{"compound": "CuSn2", "space_group": "Pnma", "system": "(001) surface, 11.7 Å film", "method": "HISS+SOC", "remark": "doubtful", "density of states within about 0.2 eV of the Fermi level [states/eV per atom]": 0.406}